Within PET-OMat-S (machine-learned potential), rhombohedral Al4BNP4 (#160) is found to have a volume of the unit cell (hexagonal axes, Z = 3) of 503.5 Å³.

monoclinic AlIn3N4 (#7) was studied in r2SCAN, where its volume of the unit cell equals 226.3 Å³ and its number of formula units Z equals 2.

cubic BeNi2Si (#225) was studied in PBE, where its volume of the unit cell (16 atoms) equals 161.3 Å³.

Within PBEsol, orthorhombic Au2Na4CTe (#38) is found to have a volume of the unit cell (Z = 2) of 377.0 Å³ and a volume per atom of 23.56 Å³.